DFT results

Cs2O (space group Pnnm) by r²SCAN → unit cell volume (Z = 2) 196.9 Å³, volume per atom 32.82 Å³
MgCdZn2Se4 (space group P3m1, trigonal) by GGA-PBEsol → unit cell volume 198.0 Å³, number of formula units Z 1, volume per atom 24.75 Å³